## Ni9GaAs2 in P4/mmm
r²SCAN results
nearest neighbours (Ni–As): 2.46 Å
nearest neighbours (Ni–Ni): 2.48 Å
nearest neighbours (Ni–Ga): 2.50 Å

## SrMn2P2 in I4/mmm
r²SCAN results
calculated band gap: 0.43 eV